spinel Hf3N4; PBEsol; volume of the conventional unit cell 726.5 Å³; number of atoms in the cell 56
LaAu4Si2 (space group Cmmm); r²SCAN; conventional cell volume (Z = 2) 267.4 Å³; volume per atom 19.10 Å³
Ag1 Co2 (space group I4/mmm, No. 139); r²SCAN (remark: doubtful: it relaxed to a cell whose proportions differ from the given one's by over 8%); volume of the conventional unit cell 79.44 Å³; number of formula units Z 2
C1 Hf1 N2 Nb2 (space group C2/m, No. 12); r²SCAN; cell volume V 135.3 Å³; number of formula units Z 2; volume per atom 11.27 Å³